Simulation summary

We ran r2SCAN+rVV10 on Ag2HgSnTe4 (space group I-42m) and found that its volume of the conventional unit cell is 470.1 Å³ and its number of atoms in the cell is 16. We ran PBE on silver chromium diselenide (AgCrSe2) (space group R3m) and found that its cell volume V (hexagonal axes) is 257.1 Å³, its number of formula units Z is 3 and its volume per atom is 21.43 Å³. We ran r2SCAN+rVV10 on hafnium dichloride (HfCl2) (space group R3m) and found that its cell volume V (hexagonal axes, 9 atoms) is 186.3 Å³. We ran PET-MAD-S 1.6 (machine-learned potential) on Ga2Al2N3As (space group Pm) and found that its unit cell volume is 105.4 Å³, its number of formula units Z is 1 and its volume per atom is 13.17 Å³. We ran r2SCAN+rVV10 on Mg3Cd4SnTe8 (space group R3m) and found that its cell volume (hexagonal axes, 48 atoms) is 1684 Å³. When LuScSe2 (space group P4/mmm) is calculated with LDA, the volume of the conventional unit cell is 79.97 Å³, the number of formula units Z is 1 and the volume per atom is 19.99 Å³. We ran r2SCAN+U on CrGeSbO6 (space group P42nm) and found that its unit-cell volume (18 atoms) is 185.0 Å³ and its volume per atom is 10.28 Å³. We ran PBEsol on Y2NiCu3 (space group P21/m) and found that its unit-cell volume is 201.7 Å³ and its number of formula units Z is 2. When SrPd4Ag (space group F-43m) is calculated with HSE06, the cell volume (24 atoms) is 447.6 Å³. We ran PBEsol on lead indium tantalate (Pb2InTaO6) (space group I4/m) and found that its unit cell volume (Z = 2) is 271.2 Å³. We ran PBEsol on OsNi2Si (space group Fm-3m) and found that its cell volume V is 186.7 Å³ and its number of formula units Z is 4. We ran PBEsol on Co4Ru3Al (space group Cm) and found that its conventional cell volume is 189.2 Å³, its number of formula units Z is 2 and its volume per atom is 11.82 Å³.